First-principles data

Formula, Symmetry, System, Functional, Remark, Result
cubic strontium indate (SrIn2O4), Fd-3m, -, r2SCAN, -, lowest optical phonon at the zone centre (negative if imaginary) 97.99 cm⁻¹; mean lattice thermal conductivity at 300 K 9.680 W/(m K); mean lattice thermal conductivity at 300 K with a single isotope of each element 9.692 W/(m K)
dipotassium rhodizonate (KC3O3), -, -, r2SCAN+SOC, "The undoped crystal's own electrons and holes change the coefficient by 10 μV/K or more up to 10¹⁸ per cm³ at 900 K, and the second set's often at heavier doping and lower temperature too. Those values hang on the gap, and on giving electrons and holes the same relaxation time. r2SCAN usually makes a gap too narrow. HSE06 gives these bands a gap of 1.79 eV; The holes are so heavy that they may hop rather than move in bands, which the calculation assumes", "undoped conductivity over relaxation time (a, 900 K) 0.0017 ×10¹⁸ per Ω m s; undoped conductivity over relaxation time (b, 900 K) 0.0017 ×10¹⁸ per Ω m s; undoped conductivity over relaxation time (c, 900 K) 0.0022 ×10¹⁸ per Ω m s"
COSe, R3m, -, r2SCAN+D3(BJ), -, lowest optical phonon at the zone centre (negative if imaginary) 89.16 cm⁻¹
NiSnTeO6, P-31c, -, r2SCAN+U, -, gap slope with pressure 24.5 meV/GPa; calculated gap slope with log volume -3.32 eV; calculated least direct gap slope with log volume -4.63 eV; log moment slope with log volume -0.01; hydrostatic bulk modulus 136 GPa
orthorhombic CeIr2B2, Fddd, -, r2SCAN, -, mean interband ε2 from 800 to 2500 nm 23
rhombohedral SrMg3Cl8, R-3m, -, r2SCAN+rVV10, -, electron density of states mass 0.47 m_e; effective density of conduction states at 300 K 8e+18 per cm³; distance to the next conduction band 0.81 eV; hole mass 2.9 m_e; hole density of states mass 8.2 m_e; effective density of valence states at 300 K 5.9e+20 per cm³
monoclinic BaSr2Mn2Si4O14, C2, -, r2SCAN+U and HSE06, -, elastic constant (C46) 4.6 GPa
zinc blende GeSi, -, -, r2SCAN+SOC, "The undoped crystal's own electrons and holes change the coefficient by 10 μV/K or more up to 10¹⁹ per cm³ at 900 K, and the second set's often at heavier doping and lower temperature too. Those values hang on the gap, and on giving electrons and holes the same relaxation time. r2SCAN usually makes a gap too narrow. HSE06 gives these bands a gap of 1.04 eV", undoped Seebeck coefficient with scattering by density of states (600 K) 264 μV/K; undoped Seebeck coefficient with scattering by density of states (900 K) 159 μV/K
MgBe2Se3, Cc, -, PBEsol, without LO-TO splitting, highest zone-center phonon 516 cm-1
tetragonal Li2AgF6, P42/mnm, -, HSE06, -, sizes of the largest moments within atomic spheres (Ag) 0.40 μB; sizes of the largest moments within atomic spheres (F) 0.21 μB
K2CaRhO4, P2/m, -, HSE06, -, calculated least direct gap 1.34 eV
hexagonal YNb3S6, P63/mcm, negative charge carriers (e⁻), r2SCAN+SOC, "The undoped crystal's own electrons and holes change the coefficient by 10 μV/K or more up to 10¹⁸ per cm³ at 600 K and up to 10¹⁹ at 900 K, and the second set's often at heavier doping and lower temperature too. Those values hang on the gap, and on giving electrons and holes the same relaxation time. r2SCAN usually makes a gap too narrow. HSE06 gives these bands a gap of 0.85 eV", highest power factor over relaxation time (300 K) 8.7 ×10¹⁰ W/(m K² s)
HfZrGe2Sb2, P4mm, -, r2SCAN, -, states at Fermi level with spin-orbit coupling 0.33 per eV per atom
amorphous 47Al2O3–27La2O3–26.1SiO2 (mol%), -, -, r2SCAN+rVV10, a learned potential made the glass, density 4.19 g/cm³
orthorhombic CsLiPu2Se4, Cmcm, -, HSE06, -, calculated band gap 1.81 eV
tetragonal SrPd2GaAl, P4/nmm, -, r2SCAN, -, elastic constant (C11) 131 GPa; elastic constant (C12) 52.5 GPa; elastic constant (C13) 73.7 GPa; elastic constant (C33) 112 GPa; elastic constant (C44) 29.5 GPa; elastic constant (C66) 11.0 GPa